Calculated properties

K8Se3S [Pm-3m] was studied in HSEsol (remark: doubtful: it includes the strain energy of another functional's geometry), where its K2S–K2Se mixing energy (Fm-3m endmembers as reference) equals 2.257 meV atom⁻¹.